First-principles data

Compound & Symmetry & Functional & Orbital moments (spins along b, Co) [μB] & Orbital moments (spins along a, Co) [μB] \\
\hline
Sc6CoRh5 & Cmmm & r2SCAN with spin–orbit coupling & 0.040 & 0.040 \\